Task: estimate the r2SCAN + SOC result for Ti$_3$Sn$_5$S$_{12}$ (space group Pm).
Answer: valence spin splitting 2 meV and conduction spin splitting 0.00 meV

Task: estimate the r2SCAN + SOC result for C7H6CdN4S2 (space group P21/c).
Answer: valence spin splitting 0.00 meV, valence spin splitting coefficient α 0.00 eV Å, conduction spin splitting 0.00 meV and conduction spin splitting coefficient α 0.00 eV Å

Task: estimate the r2SCAN + SOC result for Ga$_5$As$_2$PS$_3$ (space group Pmm2).
Answer: valence spin splitting 0.00 meV, valence spin splitting coefficient α 0.11 eV Å, conduction spin splitting 0.00 meV and conduction spin splitting coefficient α 0.05 eV Å

Q: What does r2SCAN + SOC give for PdSe (space group P4$_2$/mbc)?
A: The valence spin splitting is 0.00 meV, the valence spin splitting coefficient α is 0.00 eV Å, the conduction spin splitting is 0.00 meV and the conduction spin splitting coefficient α is 0.00 eV Å.